First-principles data

Ag in Fm-3m / r2SCAN / r2SCAN electron-phonon resistivity at 300 K in the lowest-resistivity direction, including any SOC correction 1.78 μΩ·cm
trigonal Ca3AsSe in P3m1, spin-orbit: if heavy / r2SCAN / r2SCAN electron-phonon resistivity at 300 K in the lowest-resistivity direction, including any SOC correction 106.10 μΩ·cm / r2SCAN electrical resistivity anisotropy ratio (max/min, including any SOC correction) 15.14 / r2SCAN Ziman electron-phonon resistivity at 77 K, SOC-corrected where applicable 32.15 μΩ·cm / (1/ρ)(dρ/dT) of the phonon-limited resistivity at 300 K in r2SCAN with any SOC correction 0.345 % per K / r2SCAN Drude scattering time τ of electrons at 300 K, including any SOC correction 11.9 fs / ω_p (r2SCAN + SOC correction, if any) 1.63 eV
hexagonal ZnPdY in P-62m / r2SCAN / r2SCAN electron-phonon resistivity at 300 K in the lowest-resistivity direction, including any SOC correction 37.74 μΩ·cm
hexagonal Ga6Pd4Sr in P-6m2 / r2SCAN / r2SCAN electron-phonon resistivity at 300 K in the lowest-resistivity direction, including any SOC correction 12.43 μΩ·cm
hexagonal InSc3N2 in P6_3/mmc / r2SCAN / r2SCAN electron-phonon resistivity at 300 K in the lowest-resistivity direction, including any SOC correction 12.05 μΩ·cm